Calculated properties

[r²SCAN+D4] Sr2Ag5Ga3 (P-4m2, no. 115), neutral Ga-on-Ag antisite (site 2 of 4), supercell size: 30 atoms, reference: pure elements (remark: doubtful: it includes the strain energy of another functional's geometry): E_form = -0.20 eV
[r²SCAN] TiRuSi (P-62m, no. 189): shear modulus = 105 GPa, E-modulus = 271 GPa, Poisson's ratio = 0.29, calculated density = 6.91 g cm⁻³, bulk modulus (K) = 212 GPa, A_U = 0.35